DFT results

At the r²SCAN level, Sr2Mg3H10 (strontium magnesium hydride) (space group No. 12) shows a unit-cell volume (Z = 4) of 687.6 Å³.

At the CHGNet 0.3.0 (machine-learned potential) level, gallium sesquisulfide (space group No. 167) shows a unit-cell volume (hexagonal axes, Z = 6) of 575.5 Å³ and a volume per atom of 19.18 Å³.